First-principles data

We ran r2SCAN shifted to the HSE06 gap on Bi2CuO3(SO4) (space group C2/c) and found that its photon energy hν at the 1 per micron onset of direct absorption is 3.94 eV, its computed absorption onset relative to the band gap is 0.02 eV, its photon energy hν at the 10 per micron onset of direct absorption is 3.98 eV, its direct contribution to the absorption coefficient at 589 nm is 0.00 per μm and its ideal solar conversion efficiency of a 0.5 micron thick PV cell without phonon-assisted absorption is 0.1 %.
We ran r2SCAN+rVV10 on the hexagonal Mg(0001)/orthorhombic IrSi(010) interface and found that its work of separation W_sep is 3.00 J m⁻², its shortest nearest-neighbor distance across the interface is 2.57 angstrom and its ΔΦ (Mg relative to IrSi) is -1.16 eV.
When O on N's site in Zr3O3N2 (space group Cm) (site 2a at 0.56 0 0.36) is calculated with HSE06 (remark: further charges may be stable), the (1+/0) thermodynamic transition level above the valence band edge is 3.84 eV and the donor ionization energy (1+/0) is 0.04 eV.
When a random solid solution of PbTeS (S content 11.4%) (space group Fm-3m) is calculated with r2SCAN+rVV10, the average volume per atom is 33.3 Å^3/atom.
When Y2FeRuO7 (space group Imma) is calculated with r2SCAN+U, the rms displacement of Ru along the a axis at 298 K is 0.052 angstrom, the root-mean-square displacement of ruthenium atoms along b at 298 K is 0.058 angstrom, the Ru c-axis RMS displacement at 298 K is 0.053 angstrom, the rms displacement of O along the a axis at 298 K is 0.075 angstrom, the root-mean-square displacement of oxygen atoms along b at 298 K is 0.075 angstrom and the O c-axis RMS displacement at 298 K is 0.074 angstrom.
We ran HSE06+SOC on electrons in SrPdTeO6 (space group P312) and found that its Seebeck coefficient (1e+18 cm⁻³ doping, 300 K) is -682 μV K⁻¹, its Seebeck coefficient (1e+19 cm⁻³ doping, 300 K) is -484 μV K⁻¹, its Seebeck coefficient (1e+20 cm⁻³ doping, 300 K) is -290 μV K⁻¹ and its Seebeck coefficient (1e+21 cm⁻³ doping, 300 K) is -124 μV K⁻¹.
When Sn7TeBr12 (space group R-3) is calculated with r2SCAN+rVV10, the energy above hull (E_hull) is 63 meV per atom, the cohesive energy (E_coh) is 2.94 eV per atom, the crystallographic density Dx is 4.36 g/cc and the formation energy per atom including spin-orbit coupling is -0.702 eV per atom.
We ran SevenNet-0 (machine-learned potential) on VCrW6 (space group Pmmn) (2/2 superlattice) and found that its bulk modulus B0 is 290 GPa.
We ran r2SCAN on strontium metaniobate (space group C2/m) (remark: without LO-TO splitting) and found that its top zone-centre optical mode is 858 cm⁻¹.
When YMn4Ga4Al4 (space group I4/mmm) is calculated with r2SCAN, the optical dielectric constant (real part, 633 nm) is 1.5 and the imaginary dielectric function ε2(633 nm) is 15.
When cuprous hexafluoroantimonate (space group P-3m1) is calculated with SevenNet-0 (machine-learned potential), the enthalpy of formation is -1.90 eV per atom.
We ran r2SCAN on ScMnSi (space group P4/nmm) and found that its single-crystal elastic constant C11 is 162 GPa, its single-crystal elastic constant C12 is 52.8 GPa, its single-crystal elastic constant C13 is 56.8 GPa, its single-crystal elastic constant C33 is 199 GPa, its single-crystal elastic constant C44 is 64.6 GPa and its single-crystal elastic constant C66 is 89.1 GPa.